First-principles data

IrY₄Se₂ in Cmcm was studied in r²SCAN+rVV10, where its plasma frequency equals 2.21 eV, its rms Fermi velocity equals 3.03 ×10⁵ m/s, its resistivity times mean free path equals 32.2 ×10⁻¹⁶ Ω m², its lowest plasma frequency equals 1.58 eV, its highest plasma frequency equals 3.10 eV and its resistivity times mean free path along best axis equals 17.8 ×10⁻¹⁶ Ω m².
Within HSE06, NpLi₈Se₆ in R3̄ is found to have a computed band gap of 2.5 eV.
Within r²SCAN+D3(BJ), Sb₂SSeTe in P2₁/m is found to have a volume of 29 Å³/atom.
ZnP₂ in Pna2₁ was studied in r²SCAN, where its energy above hull equals 0.0 meV/atom, its cohesive energy equals 3.08 eV/atom and its density equals 3.58 g/cm³. As measured, ZnP2 (β, monoclinic, P21/c) has a density of 3.55 g/cm³.
Lutetium substituting for hafnium neighboring a vacant oxygen site in monoclinic HfO₂ was studied in PBE0, where its binding energy (positive if they attract) (Lu_Hf(-1) + v_O(+2) → Lu_Hf–v_O(+1)) equals 0.77 eV, its binding energy (positive if they attract) (Lu_Hf(-1) + v_O(+1) → Lu_Hf–v_O(0)) equals 0.50 eV, its binding energy (positive if they attract) (Lu_Hf(-1) + v_O(0) → Lu_Hf–v_O(-1)) equals 0.00 eV and its binding energy (positive if they attract) (Lu_Hf(-1) + v_O(-1) → Lu_Hf–v_O(-2)) equals -0.27 eV.
Within MACE-MPA-0 (machine-learned potential), AlIrTi in P6̄2m (remark: without LO-TO splitting) is found to have a highest zone-center phonon of 331 cm-1.
Within HSE06, Ga₂Ta₃B₂ in Immm (remark: doubtful: the cell and its end members may not have kept one structure) is found to have an energy of mixing from Ta3B4 and Ta3Ga4 in the Immm structure of 225.4 meV/atom.
Manganese substituting for aluminum in ABW-type AlRbSiO₄ was studied in r²SCAN with HSE06 band edges, where its transition level above valence band (+2/+1) equals 0.84 eV, its transition level below conduction band (+2/+1) equals 5.41 eV, its transition level above valence band (+1/0) equals 1.86 eV, its transition level below conduction band (+1/0) equals 4.39 eV, its transition level above valence band (0/-1) equals 3.66 eV and its transition level below conduction band (0/-1) equals 2.59 eV.